Calculated properties

| Formula | Symmetry | Case | Functional | Remark | Theoretical band gap [eV] | measured |
|---|---|---|---|---|---|---|
| Li4MnVW2O12 | P1 | - | r2SCAN+U | - | 1.04 | - |
| Ti$_{5}$Te$_{4}$ | I4/m, #87 | - | GGA-PBEsol | - | 0.00 | - |
| V$_{2}$CuS$_{4}$ | Imm2, #44 | - | WC | - | 0.00 | V2CuS4 (spinel, Fd-3m): band gap 0 eV (a metal, no gap) |
| Y$_{4}$Mg | I4/mmm, #139 | - | r²SCAN | - | 0.00 | - |
| Ta$_{29}$AsN$_{50}$ | Cm, #8 | - | r²SCAN | - | 1.75 | - |
| NbMoN | P4/nmm | - | r²SCAN | - | 0.00 | - |
| CrH$_{2}$F$_{2}$ | C2/m, #12 | - | r2SCAN+U+rVV10 | - | 2.78 | - |
| NaTl$_{2}$InCl$_{6}$ | P2$_{1}$/c, #14 | - | HSE | - | 4.20 | - |
| Ir$_{2}$InB$_{2}$ | I4/mmm, #139 | - | r²SCAN | - | 0.00 | - |
| Tl$_{2}$ScSbTe$_{4}$ | P2/m, #10 | - | HSE | - | 0.43 | - |
| SrCa$_{2}$Si | P4/mmm, #123 | at the lattice parameters of SrCa$_{2}$Ga | HSE | - | 0.00 | - |
| CsCl-type KH | - | - | optPBE-vdW | - | 2.45 | - |
| HgCdAs2P2 | C2221 | - | HSE | - | 0.83 | - |
| LaRh6Ge3Sb | P-6m2 | - | HSE | - | 0.00 | - |
| Sb4S5 | P21 | at 2 GPa | N12-SX | - | 1.69 | - |
| La2AsSe | I41/amd | (001) surface, 9.1 Å film | HSE | - | 0.00 | - |
| CaSe2 | C2/c | - | DD-r2SCANH+SOC | - | 1.30 | - |
| Na$_{4}$H$_{2}$O$_{2}$BrCl | Pm, #6 | -2% axial strain in the [010] direction | CAM-B3LYP | - | 7.61 | - |
| LaCoGeP | P4/nmm, #129 | - | PBEsol+DMFT | - | 0.00 | - |
| Na$_{2}$ErScTe$_{4}$ | P2/m, #10 | - | HSE | 4f levels left out | 1.57 | - |
| In$_{3}$AlP$_{2}$As$_{2}$ | P3m1, #156 | - | PBE0 | - | 1.77 | - |
| SrGdO(BO3) | Pnma | - | HSE | - | 5.70 | - |
| CsNdZnTe3 | Cmcm | - | HSE | 4f levels left out | 2.00 | - |
| MgZn$_{2}$CdO$_{4}$ | Pmmm, #47 | - | HSE03 | - | 2.02 | - |
| V$_{6}$CrRh | Cmmm, #65 | - | r²SCAN | - | 0.00 | - |
| FrBrCl | I4/mmm, #139 | - | HSE | - | 3.29 | - |
| C$_{16}$H$_{28}$CuN$_{2}$O$_{2}$ | C2/c, #15 | (100)-plane biaxial strain: -0.75% | HSE06+D3 | - | 2.85 | - |
| Pd12In3Sn | P4/mmm | - | vdW-DF2 | - | 0.00 | - |
| B1 PbSe | - | - | HSE | - | 0.72 | band gap 0.26 eV (rocksalt, direct) |
| CsNaHg$_{2}$F$_{8}$ | P-1, #2 | - | r²SCAN | - | 0.97 | - |
| Rb$_{2}$HfBr$_{4}$I$_{2}$ | C2/m, #12 | +1.2% axial strain in the [010] direction | HSE | - | 3.82 | - |
| C$_{16}$H$_{24}$Cl$_{2}$N$_{2}$O$_{4}$ | P-1, #2 | (001) in-plane biaxial strain of +2%, no out-of-plane cell relaxation | HISS | - | 2.96 | - |